{"compound": "Ba2SeF2", "space_group": "I4/mmm, no. 139", "system": "evaluated at temperature T = 300 K", "method": "r2SCAN+rVV10", "ω at 50% κ_ph accumulation (100 nm grains) [cm⁻¹]": 71, "ω at 90% κ_ph accumulation (100 nm grains) [cm⁻¹]": 239}
{"compound": "disodium hexahydroxoplatinate (Na2Pt(OH)6)", "space_group": "P-3, no. 147", "system": "evaluated at temperature T = 300 K", "method": "r2SCAN+rVV10", "ω at 50% κ_ph accumulation (100 nm grains) [cm⁻¹]": 60, "ω at 90% κ_ph accumulation (100 nm grains) [cm⁻¹]": 183}
{"compound": "La3WO6(BO3)", "space_group": "P63", "system": "at 300 K", "method": "r²SCAN", "ω at 50% κ_ph accumulation (100 nm grains) [cm⁻¹]": 60, "ω at 90% κ_ph accumulation (100 nm grains) [cm⁻¹]": 313}
{"compound": "MnFe2Sb2(PO4)6", "space_group": "R-3, no. 148", "system": "evaluated at temperature T = 300 K", "method": "r2SCAN+U", "ω at 90% κ_ph accumulation (100 nm grains) [cm⁻¹]": 337}
{"compound": "2H-gallium monophosphide", "system": "evaluated at temperature T = 600 K", "method": "r²SCAN", "ω at 50% κ_ph accumulation (100 nm grains) [cm⁻¹]": 95, "ω at 90% κ_ph accumulation (100 nm grains) [cm⁻¹]": 172}
{"compound": "RhSnTe", "space_group": "P2_1/c, no. 14", "system": "evaluated at temperature T = 300 K", "method": "r²SCAN", "ω at 50% κ_ph accumulation (100 nm grains) [cm⁻¹]": 69, "ω at 90% κ_ph accumulation (100 nm grains) [cm⁻¹]": 138}
{"compound": "LaPaN2Te", "space_group": "I4mm", "system": "at 600 K", "method": "r²SCAN", "ω at 50% κ_ph accumulation (100 nm grains) [cm⁻¹]": 88, "ω at 90% κ_ph accumulation (100 nm grains) [cm⁻¹]": 436}
{"compound": "ordered Sn0.5Ge0.5Se", "space_group": "Pmc2_1, no. 26", "system": "evaluated at temperature T = 300 K", "method": "r2SCAN+rVV10", "ω at 50% κ_ph accumulation (100 nm grains) [cm⁻¹]": 50, "ω at 90% κ_ph accumulation (100 nm grains) [cm⁻¹]": 139}